Calculated properties

FeIr<sub>4</sub> (C2/m, no. 12)
functional: PBEsol+DMFT
γ: 24.540 mJ/(mol K²)

MoN<sub>2</sub>WZr (Cc, no. 9)
functional: PBEsol+DMFT
γ: 4.625 mJ/(mol K²)

Ga<sub>3</sub>Ir<sub>2</sub>Mg<sub>3</sub>Rh (P-62m, no. 189)
functional: PBEsol+DMFT
γ: 8.883 mJ/(mol K²)

Ba<sub>3</sub>Nb<sub>2</sub>O<sub>9</sub>Ti (P-3m1, no. 164), P = 20 GPa
functional: PBEsol+DMFT
γ: 12.43 mJ/(mol K²)

As<sub>2</sub>LaNiRu (P4/nmm, no. 129)
functional: PBEsol+DMFT
γ: 8.470 mJ/(mol K²)

γ-N<sub>3</sub>Nb<sub>4</sub> (I4/mmm, no. 139), +1.5% strain along [110], no Poisson relaxation
functional: PBEsol+DMFT
γ: 8.218 mJ/(mol K²)

(001) ordered Zr<sub>0.5</sub>Ti<sub>0.5</sub>N surface (I4<sub>1</sub>/amd, no. 141), 4.4 Å thick film
functional: PBEsol+DMFT
γ: 2.820 mJ/(mol K²)

D019 Co<sub>3</sub>W
functional: PBEsol+DMFT
γ: 17.804 mJ/(mol K²)

RuB (Immm)
functional: PBEsol+DMFT
γ: 1.596 mJ/(mol K²)

Co<sub>3</sub>Ru<sub>2</sub> (Immm, no. 71)
functional: PBEsol+DMFT
γ: 52.05 mJ/(mol K²)

Ta2BeCo3 (R-3m)
functional: PBEsol+DMFT
γ: 13.482 mJ/(mol K²)

CSiTi<sub>2</sub> MAX phase
functional: PBEsol+DMFT
γ: 4.824 mJ/(mol K²)